First-principles data

| formula | space group | system | theory | remark | specific surface energy [J/m^2] |
|---|---|---|---|---|---|
| Sc2Fe2CSn2 (010) | C2/m | 6.7 Å thick film | r²SCAN+rVV10 | - | 1.7 |
| NaCl-type SnAs (111) | - | - | r²SCAN | - | 0.3 |
| NdPdAs (10-12) | P63/mmc | - | r²SCAN | - | 1.0 |
| Li2LaV2O6 | P4/mmm | (110) surface | r²SCAN | - | 1.1 |
| Mn5Fe (100) | Cmmm | - | r²SCAN | - | 1.8 |
| VMnCoGa (111) | F-43m | - | r²SCAN | - | 2.0 |
| Tl3AsSe3 | R3m | (31-42) surface | r²SCAN+rVV10 | - | 0.3 |
| Ca4NiO5 (101) | C2/m | - | r²SCAN | - | 0.8 |
| Sc2CuGa8 (001) | P4/mmm | - | r²SCAN | - | 1.1 |
| ZnHfN2 (001) | I41/amd | terminated by N over ZnHf | r²SCAN | - | 1.1 |
| PbClBr (110) | Pnma | 5.9 Å thick film | GGA-PBEsol | - | 0.2 |
| AlB2-type HfB2 (10-11) | P6/mmm | - | r²SCAN | - | 3.0 |
| Al2SiO5 (10-1) | C2/m | - | r²SCAN | - | 0.8 |
| MgScIrNi (110) | F-43m | 8.8 Å thick film | GGA-PBEsol | - | 1.7 |
| V7Co6 (10-11) | R-3m | 8.0 Å thick film | vdW-DF2 | doubtful: it includes the strain energy of another functional's geometry | 2.5 |
| La2GeS5 (100) | Pbam | 11.6 Å thick film | HSE12 | doubtful: it includes the strain energy of another functional's geometry | 0.5 |
| CaTiO3 (01-18) | R-3c | - | r²SCAN | - | 1.2 |
| SrSiAs2 (102) | I-42d | - | r²SCAN+rVV10 | - | 0.8 |
| HfTiSi | P-62m | (10-10) surface, 18.0 Å film | r²SCAN+SOC | - | 2.5 |
| AuGaSe2 (001) | C2 | - | r²SCAN | - | 0.2 |
| Hf2NiAs (111) | P21/m | spin polarization neglected | r²SCAN+rVV10 | - | 1.9 |
| TaAl2 (116) | I41/amd | - | r²SCAN | - | 1.4 |
| KAuO2 (001) | Pmmm | terminated by half a layer of K over O | r²SCAN | - | 0.5 |
| BaSrMgAs2 (110) | Cmc21 | 13.1 Å thick film | MS1 | doubtful: it includes the strain energy of another functional's geometry | 0.9 |
| RbF | Cmcm | (131) surface | r²SCAN | - | 0.2 |
| CoFeO(PO4) | Pnma | (100) surface, ending in O over Fe | r²SCAN+U | - | 1.4 |
| YbSb2S4 | Pnma | (101) surface, ending in S over Sb | r²SCAN | - | 0.2 |
| Y2Co3Al9 | Cmcm | (310) surface, no spin | r²SCAN | - | 1.7 |
| VO2 (110) | Pca21 | terminated by O over V | r²SCAN+U | - | 1.0 |
| TiV2GaC2 (10-10) | P63/mmc | - | r²SCAN | - | 2.1 |
| KTa2Se4 (001) | Pm | - | GGA-PBEsol | - | 0.2 |
| RuSi7 (02-21) | R-3 | - | r²SCAN | - | 1.2 |